Simulation summary

Calculations on $\mathrm{As_{Se}}$ in sulvanite-type copper vanadium selenide (growth conditions giving the lowest defect formation energy) with r2SCAN with HSE06 band edges (remark: further charges may be stable) yield a defect formation energy with E$_{F}$ halfway between the VBM and CBM of 0.62 eV.
With r2SCAN, we obtain for MgAgZn in Imma, No. 74 an electronic DOS at the Fermi energy of 0.25 per eV per atom.
With HSE12, we obtain for Ge$_{3}$SeTe$_{2}$ in Pmmn, No. 59 ((100) biaxial strain, ε = +2%) a calculated energy gap of 0.6 eV.
Calculations on RhSbTe in P2$_{1}$3, No. 198 (absolute temperature 600 K) with r2SCAN yield a phononic part of the thermal conductivity of 7.9 W/m-K, an isotopically pure lattice thermal conductivity of 8.1 W/m-K, a lattice thermal conductivity including grain-boundary scattering (100 nm grains) of 5.3 W/m-K, a lattice thermal diffusivity of 4.3 mm²/s, an isochoric heat capacity Cv of 1.83 MJ/(m³ K) and a heat-capacity-weighted anharmonic linewidth-to-frequency ratio in percent of 0.63.
With r2SCAN+rVV10, we obtain for antimony selenide iodide in Pnma, No. 62 (absolute temperature 600 K) an upper cut-off frequency enclosing 50% of the integrated spectral thermal conductivity κ(ω) of 33 cm⁻¹ and an upper cut-off frequency enclosing 90% of the integrated spectral thermal conductivity κ(ω) of 95 cm⁻¹.
Calculations on La$_{3}$GdCu$_{2}$O$_{8}$ in P4mm, No. 99 with r2SCAN yield an electron effective mass m* of 0.78 m0.
Calculations on Zr$_{5}$Fe$_{4}$Zn in P4/mmm, No. 123 with r2SCAN yield an average net Bader charge per Zr atom of 1.22 e, an average net Bader charge per Fe atom of -1.26 e and an average net Bader charge per Zn atom of -1.07 e.
With r2SCAN, we obtain for CaYSi3 in Cmcm a Si–Si nearest-neighbor distance of 2.29 Å, a nearest-neighbour Ca–Si distance of 2.99 Å and a nearest-neighbour Y–Si distance of 3.09 Å.
With r2SCAN, we obtain for NbS in P-6m2 a magnetic moment per atom of 0.0 μB per atom.
With r2SCAN, we obtain for CoRuS$_{4}$ in P2$_{1}$/c, No. 14 an enthalpy of formation of -0.6 eV per atom.
With r2SCAN+rVV10, against HSE06's band edges, we obtain for $\mathrm{Ge_{Te}}$ in ordered ZnTe$_{0.8}$Se$_{0.2}$ in P3m1, No. 156 an acceptor transition level relative to the valence band maximum of 0.59 eV and a deepest defect level measured from the nearest band edge of 0.59 eV.
With r2SCAN, we obtain for Fe$_{2}$Ni$_{8}$Pd in C2/m, No. 12 a logarithmic volume derivative of the magnetic moment of 0.56 and an inverse volume compressibility of 204 GPa.
With r2SCAN, we obtain for the Fe$_{2}$Pt$_{3}$Al(20-1) surface in P2$_{1}$/m, No. 11 a workfunction of 4.9 eV.
With r2SCAN, we obtain for KGa$_{3}$ in I-4m2, No. 119 an enthalpy of formation of -0.2 eV per atom.
With r2SCAN, we obtain for TaVW in Imma, No. 74 an average Bader volume per Ta atom of 16.4 Å^3, an average Bader volume per V atom of 11.5 Å^3 and an average Bader volume per W atom of 20.3 Å^3.
With r2SCAN+D3(BJ), we obtain for Ca$_{2}$Bi$_{2}$AlBO$_{8}$ in Cm, No. 8 (remark: doubtful) an electron effective mass m* of 1.00 m0.
With DSH, we obtain for $\mathrm{Ru_{Fe}}$ in LiFeAl$_{2}$O$_{6}$ in C2/m, No. 12 (1 out of 5) (remark: not the ground state) a total spin moment per cell of 15 Bohr magnetons and a largest local spin magnetic moment μ$_{spin}$ of 3.714 Bohr magnetons.
With HISS, we obtain for In5AlP6 in P3m1 a calculated energy gap of 2.2 eV.
Calculations on NiCu$_{3}$ in Pm-3m, No. 221 with r2SCAN yield an average volume per atom of 11 A^3/atom.
With PET-MAD-S 1.6 (machine-learned potential), we obtain for SrCaGa in P4/nmm, No. 129 a lowest optical phonon frequency at Γ (imaginary shown as negative) of 71.39 cm⁻¹.
With r2SCAN+rVV10, we obtain for bcc Nb(110)/rhombohedral Sb(01-15), fit 4 an ideal work of separation (W$_{sep}$) of 2.53 J m⁻², a minimum interfacial distance of 2.73 Å and a contact potential difference of 0.546 eV.
Calculations on HfZr$_{5}$C$_{6}$ in P6/mmm, No. 191 with HISS+SOC yield an average volume per atom of 13 A^3/atom.
Calculations on $\mathrm{V_{Mg}}$ in normal spinel dimagnesium titanate with r2SCAN with HSE06 band edges yield a FWHM at 300 K of the luminescence from electron capture by a centre of charge -1 of 0.70 eV.
Calculations on Ti2Al in Cmcm with optB86b-vdW yield an electronic DOS in a window of about ±0.2 eV centered on the Fermi energy of 1.007 states/eV per atom.
With r2SCAN+rVV10, we obtain for β-Ta$_{2}$N(10-10)/columbite MgNb$_{2}$O$_{6}$(110) a minimum interfacial distance of 1.92 Å and an interface dipole potential of 0.46 eV.
Calculations on HfSeS on MoSi2N4 with r2SCAN+rVV10 yield an interlayer binding energy of 16.77 meV Å⁻², a vertical distance between the layers of 3.319 Å and an interface dipole energy of 0.094 eV.
Calculations on InTiF$_{4}$ in Pna2$_{1}$, No. 33 with r2SCAN+U yield a magnetic moment per atom of 0.0 μB per atom.
With PBEsol, we obtain for RbGeBiI$_{6}$ in P312, No. 149 (remark: doubtful) a hole conductivity effective mass (directional harmonic mean) of 6.547 m0.
Calculations on ZrIrP in Pnma, No. 62 with r2SCAN yield a principal EFG component V$_{zz}$ at the Zr site of -4.86 ×10²¹ V/m², a quadrupole asymmetry parameter for zirconium of 0.07, a modulus of the zirconium nuclear quadrupole coupling e²Qq/h of 20.7 MHz, a highest Zr NQR frequency of 6.19 MHz, a principal EFG component V$_{zz}$ at the P site of 3.01 ×10²¹ V/m² and a quadrupole asymmetry parameter for phosphorus of 0.26.
With r2SCAN, we obtain for Ga5AlP4As2 in P3m1 (-2% uniaxial strain along [11-20]) (remark: without LO-TO splitting) an ω$_{max}$(Γ) of 465 cm⁻¹.
With r2SCAN shifted to the HSE06 gap, we obtain for Li$_{2}$PbGeSe$_{4}$ in I-42m, No. 121 a real part of the refractive index at 589 nm with the electric field perpendicular to c of 3.17 and a refractive index n in the crystallographic c direction at λ = 589 nm of 3.13.
Calculations on a two-dimensional crystal of LiAlP$_{2}$S$_{6}$ in C2/c, No. 15 (1L) with HSE06+D3 yield an energy of cleavage of 0.2 J m⁻².